Simulation summary

PBEsol+DMFT gives manganese germanide (Mn3Ge) (space group Pm-3n) an electronic heat capacity coefficient γ of 47.36 mJ/(mol K²). In experiments on Mn3Ge (phase not stated), the Sommerfeld coefficient is 22.48 mJ/(mol K²) (single crystal, fit over 2-15 K, low-temperature specific heat). DFT (r2SCAN) predicts that Hf4GaC2P (space group P-6m2) has an energy above hull of 48 meV/atom, a cohesive energy of 6.89 eV/atom, a states at Fermi level of 0.31 per eV per atom, an unenhanced Sommerfeld coefficient of 5.92 mJ/(mol K²), a density of 11.09 g/cm³ and a formation energy with spin-orbit coupling of -1.027 eV/atom. PBEsol+DMFT predicts that a (1 0 0)-oriented surface of PtNi2 intermetallic (space group C2/m) (film 7.7 angstroms in thickness) has an electronic heat capacity coefficient γ of 40.59 mJ/(mol K²). DFT (r2SCAN) gives ScHfCo2 intermetallic (space group P4/mmm) an energy above hull of 0.0 meV/atom, a cohesive energy of 5.34 eV/atom, a states at Fermi level of 0.37 per eV per atom, an unenhanced Sommerfeld coefficient of 3.44 mJ/(mol K²), a density of 9.07 g/cm³ and a formation energy with spin-orbit coupling of -0.389 eV/atom.